DFT (r2SCAN) gives orthorhombic CaCuIn (Pnma) an ε_2^inter(0.5 eV) of 43, an ε_2^inter(0.75 eV) of 43, an ε_2^inter(1 eV) of 40, an ε_2^inter(1.25 eV) of 32, an ε_2^inter(1.5 eV) of 27 and an ε_2^inter(2 eV) of 21.

DFT (r2SCAN) predicts that monoclinic Au2Ag8InSb (C2/m) (under 5 GPa) (remark: doubtful) has a N(E) within ~0.4 eV of E_F of 0.230 states/eV per atom.

r²SCAN+rVV10 predicts that amorphous Sn68Zn14Hf12Ge6 oxide (remark: a learned potential made the glass; this method failed its lab check; its conductivities tend to be low) has a 600 K thermal conductivity by the Allen-Feldman (AF) method of 0.924 W/m-K.

DFT (r2SCAN) gives orthorhombic Ti3MoPd2 (Cmmm) a computed energy band gap of 0.0 eV.

DFT (r2SCAN) predicts that hexagonal Zr3Ir2PdAl3 (P-62m) has a G-modulus of 63.1 GPa, an elastic modulus (E) of 168 GPa, a transverse contraction ratio of 0.33, a theoretical density of 8.96 g cm⁻³, a bulk modulus B of 166 GPa and a universal elastic anisotropy (A_U) of 2.0.

In experiments on Ga0.5Al0.5As (alloy, F-43m), the thermal conductivity is 11 W/(m K) (alloy). Boltzmann equation in r²SCAN+rVV10 predicts that CuPt-ordered Ga0.5Al0.5As (R3m) has an off-diagonal fraction κ_OD/κ_L at 300 K (BTE, r2SCAN) of 0.16 %, a highest-to-lowest directional ratio of lattice thermal conductivity κ_l at 300 K obtained by solving the BTE with r2SCAN force constants of 1.17, a lattice thermal conductivity along the least conductive direction at 300 K (BTE, r2SCAN) of 39.67 W/m-K, a mean ratio of phonon line width to phonon frequency at 300 K (DFT-BTE, r2SCAN) of 0.33 % and an average lattice thermal conductivity at 300 K from the Boltzmann transport equation with r2SCAN of 44.06 W/m-K.

MACE-MPA-0 (machine-learned potential) gives the neutral Ti_Sc defect in tetragonal ScTi2Ir9 (P4/mmm) (48-atom supercell, referenced to the pure elements) a formation energy E_f of -0.4 eV.

DFT (LDA) gives orthorhombic AlInCu (Ima2) a N(E) within ~0.4 eV of E_F of 0.353 states/eV per atom.

DFT (r2SCAN) gives SrLaMgRuO6 (Pc) (at 300 K) a median MFP of heat-carrying phonons of 55 nm, a median group velocity v_g of the heat carriers of 3.2 km s⁻¹ and a median τ of heat-carrying phonons of 13 ps.

MACE-MPA-0 (machine-learned potential) gives trigonal Ga4P2AsSb (P3m1) a softest optical mode frequency at q = 0 (negative if unstable) of 44.40 cm-1.

r²SCAN+rVV10 gives 1L-WTeSe/1L-HfSe2 an areal binding energy of 15.6 meV Å⁻², a separation between the two sheets of 3.48 Å and an interface dipole (ID) of -0.0509 eV.

DFT (r2SCAN) gives hexagonal RaEuSi4N7 (P63mc) an energy above the convex hull of 57 meV/atom, an E_coh of 5.57 eV atom⁻¹, a theoretical density of 6.01 g cm⁻³ and a formation energy with SOC of -1.275 eV atom⁻¹.

r²SCAN+rVV10 gives AgCd2AlTe4 (I-42m) a bulk modulus B of 46 GPa.

r²SCAN+U predicts that monoclinic RbNpTiO5 (C2/c) has an energy above the convex hull of 85 meV/atom and a theoretical density of 5.51 g cm⁻³.

hybrid DFT (HSE06) gives the (010) facet of orthorhombic ordered Ta0.6Nb0.4C (Immm) (8.9 Å slab) a workfunction of 3.4 eV.

r²SCAN + SOC predicts that electron carriers in orthorhombic ScIrGe (Pnma) (remark: The undoped crystal's own electrons and holes change the coefficient by 10 μV/K or more up to 10²¹ per cm³ at 300 K, up to 10²¹ at 600 K and up to 10²¹ at 900 K, and the second set's often at heavier doping and lower temperature too. Those values hang on the overlap, and on giving electrons and holes the same relaxation time. HSE06 gives these bands no gap) has a highest power factor normalised by the relaxation time at 300 K of 0.36 ×10¹⁰ W/(m K² s), a highest power factor normalised by the relaxation time at 600 K of 1.9 ×10¹⁰ W/(m K² s) and a highest power factor normalised by the relaxation time at 900 K of 3.0 ×10¹⁰ W/(m K² s).

DFT (r2SCAN) gives tetragonal Cs3TlF6 (I4/mmm) (remark: has imaginary modes; without LO-TO splitting) an ω_max(Γ) of 482 cm-1.

DFT (r2SCAN) predicts that rhombohedral MgZrN2 (R-3m) (-1% biaxial strain parallel to (0001)) has a strain-induced change in total energy of 4.027 meV/atom and a ⟨σ_∥⟩ (tension positive) of -5.460 GPa.

r²SCAN+U gives Li4MnHfO6 (C2) an effective hole mass 9° away from the [101] direction of 2.3 m_e, a hole eff. mass (b direction) of 4.4 m_e and an effective hole mass 9° away from the [10−1] direction of 8.8 m_e.

G₀W₀@r²SCAN gives chalcopyrite CdSiAs2 (I-42d) (start: r²SCAN, carriers: holes) a minimum directional hole effective mass (G₀W₀) of 0.18 m_e, a hole mass m_h at the G_0W_0 level (max. over directions) of 0.43 m_e, an assured hole density-of-states effective mass (G0W0) of 0.29 m_e, a p-type Fermi surface complexity factor N_v*K* from G0W0 of 1.0 and an assured G₀W₀ valence-band complexity factor of 1.0.

DFT (r2SCAN) predicts that triclinic CaAu6Sn (P-1) has a resistivity × MFP, worst axis of 20.8 ×10⁻¹⁶ Ω m².

r²SCAN + SOC predicts that orthorhombic Ti2CrIr5 (Pbam) has a Ti orbital moment for magnetization along the a axis of 0.005 Bohr magnetons, a Cr orbital moment for magnetization along the a axis of 0.078 Bohr magnetons, a m_orb(Ti) for M ∥ b of 0.004 Bohr magnetons and a m_orb(Cr) for M ∥ b of 0.060 Bohr magnetons.

DD-RSH-CAM gives the O_i defect in kotoite (trimagnesium diborate) (remark: further charges may be stable) a (+1/0) donor level above the valence band of 2.45 eV, a (+1/0) donor level below the conduction band of 7.25 eV, a (0/−2) transition level above the valence band of 5.08 eV and a (0/−2) transition level below the conduction band of 4.62 eV.

r²SCAN shifted to the HSE06 gap gives rhombohedral K2InGaF6 (R-3) an E_onset (direct absorption, α = 1/μm) of 4.78 eV, a computed absorption onset relative to the band gap of 0.25 eV, an E_onset (direct absorption, α = 10/μm) of 4.89 eV, a direct optical absorption coefficient α at λ = 589 nm of 0.00 per μm and an ideal solar cell efficiency η (thickness L = 0.5 μm, direct absorption) of 0.0 %.